{"compound": "Sc₂Ni₃Si", "space_group": "P6₃/mmc", "system": "(10-12) surface", "method": "RPBE", "nitrogen adsorption energy calculated with the RPBE functional [eV]": -0.95}
{"compound": "Yb₃MnCo₄Ni", "space_group": "Imma", "system": "(1 0 1) surface", "method": "RPBE", "nitrogen adsorption energy calculated with the RPBE functional [eV]": -1.20}
{"compound": "Sc₅As₄Te", "space_group": "Immm", "system": "(0 1 0) surface", "method": "RPBE", "nitrogen adsorption energy calculated with the RPBE functional [eV]": 0.82}
{"compound": "SmCoSi₂", "space_group": "Cmcm", "system": "(1 1 0) surface", "method": "RPBE", "nitrogen adsorption energy calculated with the RPBE functional [eV]": -0.63}